Ba₄Ga₃Pb (Pmm2, No. 25), using the Ba₄Ga₃Ge cell parameters by r2SCAN meta-GGA => mean NN distance 3.085 Å, Pb-site bond length averaged over the 2 nearest neighbours 2.814 Å
ordered EuCuSi₀.₅Ge₀.₅ (P-6m2, No. 187), using the Ca₂Cu₂SiGe cell parameters by DFT (PBEsol) => mean NN distance 2.611 Å, Eu-site bond length averaged over the 12 nearest neighbours 3.111 Å
PtNi2Cu3 (Amm2), +1.12% shear strain between [001] and [100] by r2SCAN meta-GGA => mean NN distance 2.479 Å, smallest first-neighbour distance of platinum 2.581 Å, longest Pt–neighbour distance in the first coordination sphere 2.615 Å
KNaMg2Ge4O10F2 (C2/m), on the lattice of KNaMg2Si4O10F2 by r2SCAN meta-GGA => mean NN distance 1.841 Å, Ge-site bond length averaged over the 4 nearest neighbours 1.736 Å
MoW₂(001) slab (I4/mmm, No. 139), d_slab = 9.4 Å by r2SCAN meta-GGA => mean NN distance 2.654 Å, geometric slab thickness excluding atomic radii 7.549 Å, minimum distance between any two atoms 2.623 Å
FePt6Ni (P4/mmm), +4.5% biaxial strain in the (001) plane, other dimensions held by DFT (PBEsol) => mean NN distance 2.773 Å, smallest first-neighbour distance of iron 2.771 Å, longest Fe–neighbour distance in the first coordination sphere 2.838 Å
Ag₂HfS₂Se (C2/m, No. 12), +2% strain along [010], no Poisson relaxation by HSE06 hybrid DFT => mean NN distance 2.481 Å, smallest first-neighbour distance of selenium 2.574 Å, longest Se–neighbour distance in the first coordination sphere 3.136 Å
AgIn₂PS₂ (I-4m2, No. 119), using the AgIn₂AsS₂ cell parameters by r2SCAN meta-GGA => mean NN distance 2.548 Å, P-site bond length averaged over the 4 nearest neighbours 2.561 Å
FeNi₆(100) slab (I4/mmm, No. 139), d_slab = 6.1 Å by r2SCAN meta-GGA => mean NN distance 2.387 Å, geometric slab thickness excluding atomic radii 4.801 Å, minimum distance between any two atoms 2.371 Å
Bi₂ClS₃ScSe (Cm, No. 8), +1.5% biaxial strain in (001), no Poisson relaxation by HSE06 hybrid DFT => mean NN distance 2.701 Å, smallest first-neighbour distance of chlorine 3.177 Å, longest Cl–neighbour distance in the first coordination sphere 4.218 Å
HfPRh (P-62m, No. 189), using the TaRhP cell parameters by r2SCAN meta-GGA => mean NN distance 2.442 Å, Hf-site bond length averaged over the 11 nearest neighbours 2.784 Å